Simulation summary

When TlGe₂BO₆ in I4₁/a, tetragonal (temperature: 300) is calculated with Boltzmann equation in r2SCAN, the directionally averaged lattice thermal conductivity κL at room temperature from the r2SCAN phonon BTE is 0.93 W/mK, the lattice thermal conductivity along the least conductive direction at room temperature (BTE, r2SCAN) is 0.85 W/mK, the ratio of largest to smallest principal lattice thermal conductivity at room temperature from the phonon Boltzmann equation at the r²SCAN level is 1.29, the mode-averaged phonon linewidth normalized by frequency at room temperature with the r2SCAN meta-GGA is 4.9 % and the wave-like tunneling fraction of the lattice thermal conductivity at room temperature calculated with r2SCAN is 60 %. When silicon monotelluride (SiTe) in Cmc2₁, orthorhombic (temperature: 300) is calculated with Boltzmann equation in r2SCAN+rVV10, the directionally averaged lattice thermal conductivity κL at room temperature from the r2SCAN phonon BTE is 9.37 W/mK, the lattice thermal conductivity along the least conductive direction at room temperature (BTE, r2SCAN) is 1.46 W/mK, the ratio of largest to smallest principal lattice thermal conductivity at room temperature from the phonon Boltzmann equation at the r²SCAN level is 9.55, the mean relative phonon linewidth at room temperature (BTE, r2SCAN) is 0.78 % and the ratio of coherence conductivity κc to total lattice thermal conductivity κL at room temperature (BTE with the r2SCAN functional) is 0.26 %. When kesterite-type copper zinc germanium sulfide (temperature: 300) is calculated with Boltzmann equation in r2SCAN, the directionally averaged lattice thermal conductivity κL at room temperature from the r2SCAN phonon BTE is 8.24 W/mK, the lattice thermal conductivity along the least conductive direction at room temperature (BTE, r2SCAN) is 8.24 W/mK, the ratio of largest to smallest principal lattice thermal conductivity at room temperature from the phonon Boltzmann equation at the r²SCAN level is 1.00, the mean relative phonon linewidth at room temperature (BTE, r2SCAN) is 2.86 % and the ratio of coherence conductivity κc to total lattice thermal conductivity κL at room temperature (BTE with the r2SCAN functional) is 1.71 %. We ran Boltzmann equation in r2SCAN+rVV10 on AlSi2C2N in P3m1 (temperature: 300, grain: 20) and found that its directionally averaged lattice thermal conductivity κL at room temperature from the r2SCAN phonon BTE is 265.56 W/mK, its lattice thermal conductivity along the least conductive direction at room temperature (BTE, r2SCAN) is 214.19 W/mK, its ratio of largest to smallest principal lattice thermal conductivity at room temperature from the phonon Boltzmann equation at the r²SCAN level is 1.36, its mean relative phonon linewidth at room temperature (BTE, r2SCAN) is 0.16 %, its ratio of coherence conductivity κc to total lattice thermal conductivity κL at room temperature (BTE with the r2SCAN functional) is 0.22 % and its average lattice thermal conductivity at room temperature for a grain size of 20 nm (r2SCAN+rVV10) is 30.7 W/mK. When ordered Mg₀.₂₅Zn₀.₇₅O in P3m1, trigonal (temperature: 300, grain: 20) is calculated with Boltzmann equation in r2SCAN, the directionally averaged lattice thermal conductivity κL at room temperature from the r2SCAN phonon BTE is 34.08 W/mK, the lattice thermal conductivity along the least conductive direction at room temperature (BTE, r2SCAN) is 25.75 W/mK, the ratio of largest to smallest principal lattice thermal conductivity at room temperature from the phonon Boltzmann equation at the r²SCAN level is 1.49, the mean relative phonon linewidth at room temperature (BTE, r2SCAN) is 0.82 %, the ratio of coherence conductivity κc to total lattice thermal conductivity κL at room temperature (BTE with the r2SCAN functional) is 0.50 % and the average lattice thermal conductivity at room temperature for a grain size of 20 nm (r2SCAN) is 9 W/mK. We ran Boltzmann equation in r2SCAN on stannite-type CuZn₂InSe₄ and found that its directionally averaged lattice thermal conductivity κL at room temperature from the r2SCAN phonon BTE is 8.24 W/mK, its lattice thermal conductivity along the least conductive direction at room temperature (BTE, r2SCAN) is 8.23 W/mK, its ratio of largest to smallest principal lattice thermal conductivity at room temperature from the phonon Boltzmann equation at the r²SCAN level is 1.01, its mean relative phonon linewidth at room temperature (BTE, r2SCAN) is 1.83 % and its ratio of coherence conductivity κc to total lattice thermal conductivity κL at room temperature (BTE with the r2SCAN functional) is 1.75 %. When magnesium zinc phosphide (MgZn₂P₂) in P3̄m1, trigonal (temperature: 300) is calculated with Boltzmann equation in r2SCAN, the directionally averaged lattice thermal conductivity κL at room temperature from the r2SCAN phonon BTE is 3.41 W/mK, the lattice thermal conductivity along the least conductive direction at room temperature (BTE, r2SCAN) is 2.61 W/mK, the ratio of largest to smallest principal lattice thermal conductivity at room temperature from the phonon Boltzmann equation at the r²SCAN level is 1.46, the mean relative phonon linewidth at room temperature (BTE, r2SCAN) is 4.59 % and the ratio of coherence conductivity κc to total lattice thermal conductivity κL at room temperature (BTE with the r2SCAN functional) is 6.63 %.